Simulation summary

crystal & symmetry & system & functional & remark & result \\
\hline
orthorhombic B$_2$MoTa & Amm2 & - & r²SCAN & - & enthalpy of formation -0.71 eV per atom \\
orthorhombic La$_2$Se$_5$Sn & Pbam & - & r2SCAN+rVV10 & metallic, and in good metals electrons carry most of the heat & bulk-to-shear modulus ratio 2.13; speed of longitudinal sound waves 4.22 km s⁻¹; shear wave velocity 2.27 km s⁻¹; average acoustic velocity 2.53 km s⁻¹; Debye characteristic temperature 256 K; κ$_L$,min 0.56 W m⁻¹ K⁻¹ \\
tetragonal AlBaCuSi$_2$ & I-4m2 & -0.8% uniaxial strain along [001] & SevenNet-l3i5 (machine-learned potential) & - & lowest zone-centre optic mode frequency (negative when imaginary) 60.30 cm-1 \\
tetragonal O$_4$PbZr & I-4m2 & - & HSE06+BSE & - & E$_b$ (lowest direct exciton) 0.398 eV; real part of the complex refractive index at 589 nm with excitonic effects 2.442 \\
VRhPd & Cmcm & - & r²SCAN & - & elastic shear modulus 77.5 GPa; Young's modulus E 208 GPa; negative ratio of transverse to axial strain 0.34; D$_{calc}$ 10.4 g/cm^3; bulk modulus of elasticity 218 GPa; elastic anisotropy (universal index) 0.76 \\
orthorhombic Cu$_4$Si$_4$Zr$_3$ & Immm & (100)-oriented surface, top layer Cu4Si4Zr3, then Cu4Si4Zr3 & r²SCAN & - & outward displacement of the outermost Si atoms relative to the slab centre 0.10 Å; outward displacement of the outermost Cu atoms relative to the slab centre -0.04 Å \\
monoclinic C$_{14}$H$_{12}$S$_6$ & C2/c & - & r2SCAN+rVV10 & - & elastic tensor component C$_{46}$ 0.4 GPa \\
orthorhombic B$_7$NiSc$_3$ & Cmcm & - & r²SCAN & - & ħω_p 2.92 eV; root-mean-square Fermi velocity 3.32 ×10⁵ m/s; ρλ 20.1 ×10⁻¹⁶ Ω m²; lowest plasma frequency ω$_p$ 1.93 eV; maximum plasma frequency 4.21 eV; ρλ along the most favorable axis 10.1 ×10⁻¹⁶ Ω m² \\